Compound; Symmetry; System; Theory; Remark; Result
Hf18Rh2Bi7; P-62m; gap: HSE06; Meep, on r2SCAN; -; "mask ΔBF between two pitches 7.1 nm; contrast of the reticle's dense line/space pattern 94.3 %"
BaGdMo2N5; P4/mmm; gap: HSE06; an index that was given by hand; with an index that was given by hand; "mask ΔBF between two pitches 15.6 nm; layer thickness d (OD = 3, λ = 193 nm) 92 nm; contrast of the reticle's dense line/space pattern 95.5 %; n_film(193 nm) 0.90; film k at 193 nm 1.23"